First-principles data

Formula	Space group	Method	Result
RbLiGa2Br8	R-3	r2SCAN+rVV10	unit cell volume (hexagonal axes) 1073 Å³; number of formula units Z 3
gamma-yttrium disilicate	-	DFT-PBEsol	unit cell volume 282.1 Å³; number of atoms in the cell 22
Rb₂KTaNb₂O₉	P3m1	DFT (LDA)	unit cell volume 190.8 Å³; number of formula units Z 1
intermetallic MoNi₄Pt₄	I4/mmm	DFT-r2SCAN	unit cell volume 241.0 Å³; number of formula units Z 2
InGaAsP	P-4m2	DFT-r2SCAN	unit cell volume 193.4 Å³; number of formula units Z 2
La2Ni4AlSi3	P-4m2	DFT-r2SCAN	unit cell volume (10 atoms) 163.6 Å³
Al₃NPAs	P3m1	DFT-PBEsol	unit cell volume (Z = 1) 105.4 Å³
rock salt sodium chloride	-	PET-OMAD-S (machine-learned potential)	unit cell volume 176.6 Å³; number of atoms in the cell 8; volume per atom 22.08 Å³
iridium aluminum oxide IrAlO₄	Cmmm	DFT-PBEsol	unit cell volume 117.9 Å³; number of atoms in the cell 12
intermetallic Hf₂Ni₂Au	P4/mbm	SevenNet-l3i5 (machine-learned potential)	unit cell volume (Z = 2) 162.1 Å³
intermetallic Ba₃Cu₉Zn₂	Immm	DFT-r2SCAN	unit cell volume 553.6 Å³; number of formula units Z 2; volume per atom 19.77 Å³
MgAu₂SiSe₄	I-42m	r2SCAN0	unit cell volume 389.0 Å³; number of atoms in the cell 16; volume per atom 24.31 Å³
dysprosium iridium germanide Dy₂Ir₃Ge₅	Ibam	DFT-r2SCAN	unit cell volume (40 atoms) 714.4 Å³; volume per atom 17.86 Å³
α-PbO2-type SnO2	Pbcn	DFT-r2SCAN	unit cell volume (12 atoms) 142.4 Å³; volume per atom 11.86 Å³
lanthanum nickel silver antimonide La₂Ni₄AgSb₃	P-4m2	DFT-PBEsol	unit cell volume 191.7 Å³; number of atoms in the cell 10; volume per atom 19.17 Å³
LaBi₂O₄Br	P4/mmm	DFT-PBE	unit cell volume (8 atoms) 152.6 Å³
Sc4V23Ge24Sb	C2	DFT-r2SCAN	unit cell volume (Z = 2) 1588 Å³
MgPH₂Br	P222₁	DFT-r2SCAN	unit cell volume 226.3 Å³; number of formula units Z 2
cobalt chromium oxide Co₄Cr₂O₉	P-3c1	DFT-r2SCAN	unit cell volume (Z = 2) 265.2 Å³
TiW6	Fmmm	DFT-PBEsol	unit cell volume (28 atoms) 442.0 Å³
rock salt hafnium nitride	Fm-3m	PET-OMat-S (machine-learned potential)	unit cell volume 93.20 Å³; number of formula units Z 4
CuBiTeSe	Pmc2₁	PET-OMAD-S (machine-learned potential)	unit cell volume (Z = 2) 213.4 Å³
intermetallic Ta₃Hg	Pm-3n	DFT-PBEsol	unit cell volume (8 atoms) 143.9 Å³
tetragonal tin monophosphide	-	DFT-r2SCAN	unit cell volume 89.60 Å³; number of formula units Z 2